Computed values

GGA-PBEsol gives cubic KTaF6 (Fm-3m, No. 225) (with the lattice vectors of TlTaF6) (remark: doubtful: two programs disagree under PBEsol) a lowest Γ-point phonon frequency excluding acoustic modes (imaginary reported as negative) of 33.72 cm-1.
r²SCAN predicts that trigonal Hf3GaCN (P-3m1, No. 164) has a ratio of absorption cross-section to particle volume for a small sphere suspended in water at wavelengths of 400 to 700 nm of 16 μm²/μm³ and a ratio of absorption cross-section to particle volume for a small sphere suspended in water at wavelengths of 700 to 1350 nm of 5.4 μm²/μm³.
r²SCAN gives tetragonal ordered HfCuGe0.5Si0.5As (P-4m2, No. 115) an elastic stiffness constant C11 of 255 GPa, an elastic stiffness constant C12 of 81.5 GPa, an elastic stiffness constant C13 of 87.3 GPa, an elastic stiffness constant C33 of 185 GPa, an elastic stiffness constant C44 of 75.1 GPa and an elastic stiffness constant C66 of 100 GPa.
r²SCAN gives cubic La4AgIn12 (Im-3m, No. 229) an elastic stiffness constant C11 of 96.5 GPa, an elastic stiffness constant C12 of 39.6 GPa and an elastic stiffness constant C44 of 35.6 GPa.